We ran r2SCAN+SOC on conduction-band electrons in CuIn2PS2 (space group I-4m2) (remark: The undoped crystal's own electrons and holes change the coefficient by 10 μV/K or more up to 10¹⁸ per cm³ at 600 K and up to 10¹⁹ at 900 K, and the second set's often at heavier doping and lower temperature too. Those values hang on the gap, and on giving electrons and holes the same relaxation time. r2SCAN usually makes a gap too narrow. HSE06 gives these bands a gap of 0.97 eV) and found that its Seebeck coefficient S at T = 600 K and doping concentration 1e+18 cm⁻³ is -160 uV/K, its Seebeck coefficient S at T = 600 K and doping concentration 1e+19 cm⁻³ is -120 uV/K and its Seebeck coefficient S at T = 600 K and doping concentration 1e+20 cm⁻³ is -49 uV/K.
We ran r2SCAN+SOC on holes in La3ONS2 (space group C2/m) and found that its Seebeck coefficient S at T = 600 K and doping concentration 1e+18 cm⁻³ is 784 uV/K, its Seebeck coefficient S at T = 600 K and doping concentration 1e+19 cm⁻³ is 586 uV/K, its Seebeck coefficient S at T = 600 K and doping concentration 1e+20 cm⁻³ is 388 uV/K and its Seebeck coefficient S at T = 600 K and doping concentration 1e+21 cm⁻³ is 190 uV/K.
We ran r2SCAN+SOC on conduction-band electrons in Ag2BeSiTe4 (space group I-4) and found that its Seebeck coefficient S at T = 600 K and doping concentration 1e+18 cm⁻³ is -529 uV/K, its Seebeck coefficient S at T = 600 K and doping concentration 1e+19 cm⁻³ is -334 uV/K, its Seebeck coefficient S at T = 600 K and doping concentration 1e+20 cm⁻³ is -162 uV/K and its Seebeck coefficient S at T = 600 K and doping concentration 1e+21 cm⁻³ is -70 uV/K.
When conduction-band electrons in Sb2TeS5 (space group Cmcm) is calculated with r2SCAN+SOC (remark: The undoped crystal's own electrons and holes change the coefficient by 10 μV/K or more up to 10¹⁸ per cm³ at 600 K and up to 10¹⁹ at 900 K, and the second set's often at heavier doping and lower temperature too. Those values hang on the gap, and on giving electrons and holes the same relaxation time. r2SCAN usually makes a gap too narrow), the Seebeck coefficient S at T = 600 K and doping concentration 1e+18 cm⁻³ is -328 uV/K, the Seebeck coefficient S at T = 600 K and doping concentration 1e+19 cm⁻³ is -334 uV/K, the Seebeck coefficient S at T = 600 K and doping concentration 1e+20 cm⁻³ is -161 uV/K and the Seebeck coefficient S at T = 600 K and doping concentration 1e+21 cm⁻³ is -11 uV/K.
When holes in the valence band of Bi2AsS2 (space group C2/m) is calculated with HSE06+SOC, the Seebeck coefficient S at T = 600 K and doping concentration 1e+18 cm⁻³ is 5 uV/K, the Seebeck coefficient S at T = 600 K and doping concentration 1e+19 cm⁻³ is 113 uV/K and the Seebeck coefficient S at T = 600 K and doping concentration 1e+20 cm⁻³ is 85 uV/K.
When holes in the valence band of orthorhombic copper zinc silicon selenide is calculated with r2SCAN+SOC (remark: The undoped crystal's own electrons and holes change the coefficient by 10 μV/K or more up to 10¹⁸ per cm³ at 900 K, and the second set's often at heavier doping and lower temperature too. Those values hang on the gap, and on giving electrons and holes the same relaxation time. r2SCAN usually makes a gap too narrow. HSE06 gives these bands a gap of 1.64 eV), the Seebeck coefficient S at T = 600 K and doping concentration 1e+18 cm⁻³ is 594 uV/K, the Seebeck coefficient S at T = 600 K and doping concentration 1e+19 cm⁻³ is 398 uV/K, the Seebeck coefficient S at T = 600 K and doping concentration 1e+20 cm⁻³ is 217 uV/K and the Seebeck coefficient S at T = 600 K and doping concentration 1e+21 cm⁻³ is 106 uV/K.
We ran HSE06+SOC on conduction-band electrons in natisite-type lithium titanium silicate and found that its Seebeck coefficient S at T = 600 K and doping concentration 1e+18 cm⁻³ is -762 uV/K, its Seebeck coefficient S at T = 600 K and doping concentration 1e+19 cm⁻³ is -564 uV/K, its Seebeck coefficient S at T = 600 K and doping concentration 1e+20 cm⁻³ is -366 uV/K and its Seebeck coefficient S at T = 600 K and doping concentration 1e+21 cm⁻³ is -178 uV/K.
When holes in the valence band of GaAlP2S8 (space group P222) is calculated with HSE06+SOC, the Seebeck coefficient S at T = 600 K and doping concentration 1e+18 cm⁻³ is 682 uV/K, the Seebeck coefficient S at T = 600 K and doping concentration 1e+19 cm⁻³ is 484 uV/K, the Seebeck coefficient S at T = 600 K and doping concentration 1e+20 cm⁻³ is 290 uV/K and the Seebeck coefficient S at T = 600 K and doping concentration 1e+21 cm⁻³ is 118 uV/K.
When conduction-band electrons in double perovskite Sr2InNbO6 (space group P21/c) is calculated with r2SCAN+SOC, the Seebeck coefficient S at T = 600 K and doping concentration 1e+18 cm⁻³ is -778 uV/K, the Seebeck coefficient S at T = 600 K and doping concentration 1e+19 cm⁻³ is -580 uV/K, the Seebeck coefficient S at T = 600 K and doping concentration 1e+20 cm⁻³ is -385 uV/K and the Seebeck coefficient S at T = 600 K and doping concentration 1e+21 cm⁻³ is -209 uV/K.
When holes in CsVO3 (space group Pbcm) is calculated with r2SCAN+SOC (remark: The holes are so heavy that they may hop rather than move in bands, which the calculation assumes), the Seebeck coefficient S at T = 600 K and doping concentration 1e+18 cm⁻³ is 852 uV/K, the Seebeck coefficient S at T = 600 K and doping concentration 1e+19 cm⁻³ is 654 uV/K, the Seebeck coefficient S at T = 600 K and doping concentration 1e+20 cm⁻³ is 455 uV/K and the Seebeck coefficient S at T = 600 K and doping concentration 1e+21 cm⁻³ is 256 uV/K.
When conduction-band electrons in TlAlO2 (space group Fd-3m) is calculated with HSE06+SOC, the Seebeck coefficient S at T = 600 K and doping concentration 1e+18 cm⁻³ is -492 uV/K, the Seebeck coefficient S at T = 600 K and doping concentration 1e+19 cm⁻³ is -299 uV/K, the Seebeck coefficient S at T = 600 K and doping concentration 1e+20 cm⁻³ is -148 uV/K and the Seebeck coefficient S at T = 600 K and doping concentration 1e+21 cm⁻³ is -135 uV/K.
When conduction-band electrons in barium lutetium tantalate (space group Fm-3m) is calculated with r2SCAN+SOC, the Seebeck coefficient S at T = 600 K and doping concentration 1e+18 cm⁻³ is -662 uV/K, the Seebeck coefficient S at T = 600 K and doping concentration 1e+19 cm⁻³ is -464 uV/K, the Seebeck coefficient S at T = 600 K and doping concentration 1e+20 cm⁻³ is -275 uV/K and the Seebeck coefficient S at T = 600 K and doping concentration 1e+21 cm⁻³ is -122 uV/K.
We ran HSE06+SOC on conduction-band electrons in Cu3TaTe2Se2 (space group Cmm2) and found that its Seebeck coefficient S at T = 600 K and doping concentration 1e+18 cm⁻³ is -695 uV/K, its Seebeck coefficient S at T = 600 K and doping concentration 1e+19 cm⁻³ is -497 uV/K, its Seebeck coefficient S at T = 600 K and doping concentration 1e+20 cm⁻³ is -302 uV/K and its Seebeck coefficient S at T = 600 K and doping concentration 1e+21 cm⁻³ is -116 uV/K.
We ran HSE06 on holes in NaSmS2 (space group R-3m) and found that its Seebeck coefficient S at T = 600 K and doping concentration 1e+18 cm⁻³ is 738 uV/K, its Seebeck coefficient S at T = 600 K and doping concentration 1e+19 cm⁻³ is 540 uV/K, its Seebeck coefficient S at T = 600 K and doping concentration 1e+20 cm⁻³ is 342 uV/K and its Seebeck coefficient S at T = 600 K and doping concentration 1e+21 cm⁻³ is 155 uV/K.
When electrons in Hg(NO3)I (space group Pnma) is calculated with HSE06+SOC, the Seebeck coefficient S at T = 600 K and doping concentration 1e+18 cm⁻³ is -673 uV/K, the Seebeck coefficient S at T = 600 K and doping concentration 1e+19 cm⁻³ is -475 uV/K, the Seebeck coefficient S at T = 600 K and doping concentration 1e+20 cm⁻³ is -279 uV/K and the Seebeck coefficient S at T = 600 K and doping concentration 1e+21 cm⁻³ is -95 uV/K.
We ran r2SCAN+SOC on electrons in MgSc2O4 (space group Fd-3m) and found that its Seebeck coefficient S at T = 600 K and doping concentration 1e+18 cm⁻³ is -639 uV/K, its Seebeck coefficient S at T = 600 K and doping concentration 1e+19 cm⁻³ is -441 uV/K, its Seebeck coefficient S at T = 600 K and doping concentration 1e+20 cm⁻³ is -248 uV/K and its Seebeck coefficient S at T = 600 K and doping concentration 1e+21 cm⁻³ is -91 uV/K.
When conduction-band electrons in GaBF4 (space group Pnma) is calculated with HSE06+SOC, the Seebeck coefficient S at T = 600 K and doping concentration 1e+18 cm⁻³ is -631 uV/K, the Seebeck coefficient S at T = 600 K and doping concentration 1e+19 cm⁻³ is -433 uV/K, the Seebeck coefficient S at T = 600 K and doping concentration 1e+20 cm⁻³ is -242 uV/K and the Seebeck coefficient S at T = 600 K and doping concentration 1e+21 cm⁻³ is -96 uV/K.
We ran r2SCAN+SOC on holes in the valence band of MoSb2O6 (space group P-1) and found that its Seebeck coefficient S at T = 600 K and doping concentration 1e+18 cm⁻³ is 706 uV/K, its Seebeck coefficient S at T = 600 K and doping concentration 1e+19 cm⁻³ is 507 uV/K, its Seebeck coefficient S at T = 600 K and doping concentration 1e+20 cm⁻³ is 310 uV/K and its Seebeck coefficient S at T = 600 K and doping concentration 1e+21 cm⁻³ is 117 uV/K.
When conduction-band electrons in rubidium lithium molybdate (space group Cc) is calculated with HSE06+SOC (remark: The electrons are so heavy that they may hop rather than move in bands, which the calculation assumes), the Seebeck coefficient S at T = 600 K and doping concentration 1e+18 cm⁻³ is -802 uV/K, the Seebeck coefficient S at T = 600 K and doping concentration 1e+19 cm⁻³ is -603 uV/K, the Seebeck coefficient S at T = 600 K and doping concentration 1e+20 cm⁻³ is -405 uV/K and the Seebeck coefficient S at T = 600 K and doping concentration 1e+21 cm⁻³ is -204 uV/K.
We ran r2SCAN+SOC on conduction-band electrons in thallium aluminum molybdate (space group P-3m1) and found that its Seebeck coefficient S at T = 600 K and doping concentration 1e+18 cm⁻³ is -822 uV/K, its Seebeck coefficient S at T = 600 K and doping concentration 1e+19 cm⁻³ is -624 uV/K, its Seebeck coefficient S at T = 600 K and doping concentration 1e+20 cm⁻³ is -426 uV/K and its Seebeck coefficient S at T = 600 K and doping concentration 1e+21 cm⁻³ is -226 uV/K.
We ran HSE06+SOC on holes in CuH (space group P63mc) and found that its Seebeck coefficient S at T = 600 K and doping concentration 1e+18 cm⁻³ is 639 uV/K, its Seebeck coefficient S at T = 600 K and doping concentration 1e+19 cm⁻³ is 442 uV/K, its Seebeck coefficient S at T = 600 K and doping concentration 1e+20 cm⁻³ is 253 uV/K and its Seebeck coefficient S at T = 600 K and doping concentration 1e+21 cm⁻³ is 104 uV/K.
When holes in the valence band of pentafluorophenylsilver (space group Cmcm) is calculated with HSE06+SOC, the Seebeck coefficient S at T = 600 K and doping concentration 1e+18 cm⁻³ is 624 uV/K, the Seebeck coefficient S at T = 600 K and doping concentration 1e+19 cm⁻³ is 426 uV/K, the Seebeck coefficient S at T = 600 K and doping concentration 1e+20 cm⁻³ is 233 uV/K and the Seebeck coefficient S at T = 600 K and doping concentration 1e+21 cm⁻³ is 62 uV/K.
We ran r2SCAN+U+SOC on holes in the valence band of Sr2CoTaO6 (space group Fm-3m) and found that its Seebeck coefficient S at T = 600 K and doping concentration 1e+18 cm⁻³ is 902 uV/K, its Seebeck coefficient S at T = 600 K and doping concentration 1e+19 cm⁻³ is 704 uV/K, its Seebeck coefficient S at T = 600 K and doping concentration 1e+20 cm⁻³ is 506 uV/K and its Seebeck coefficient S at T = 600 K and doping concentration 1e+21 cm⁻³ is 309 uV/K.
We ran HSE06+SOC on conduction-band electrons in zinc selenide (space group R3m) and found that its Seebeck coefficient S at T = 600 K and doping concentration 1e+18 cm⁻³ is -330 uV/K, its Seebeck coefficient S at T = 600 K and doping concentration 1e+19 cm⁻³ is -151 uV/K and its Seebeck coefficient S at T = 600 K and doping concentration 1e+20 cm⁻³ is -45 uV/K.